Computed values

| Crystal | Symmetry | Theory | Result |
|---|---|---|---|
| In2Ta4N5 | P-6m2, no. 187 | r²SCAN+rVV10 | unit cell volume (11 atoms) 142.3 Å³ |
| Zr6Ta2NbC2N7 | P63mc, no. 186 | DFT (r2SCAN) | unit cell volume 420.1 Å³; number of atoms in the cell 36 |